r2SCAN meta-GGA run on AlIn₃Pd₄ (P4/mmm) finished: Re εr at 633 nm wavelength = -4.1, imaginary permittivity ε″ at 633 nm = 6.2
r2SCAN+U shifted to the HSE06 gap run on FeCa₂O₃Cl (P4/nmm) finished: threshold energy for direct absorption of 1 per micrometer = 4.01 eV, calculated E_onset − Eg = 0.13 eV, threshold energy for direct absorption of 10 per micrometer = 4.15 eV, direct contribution to the absorption coefficient at 589 nm = 0.00 per μm, maximum theoretical PV efficiency for a 0.5-micrometer-thick absorber (direct absorption only) = 0.0 %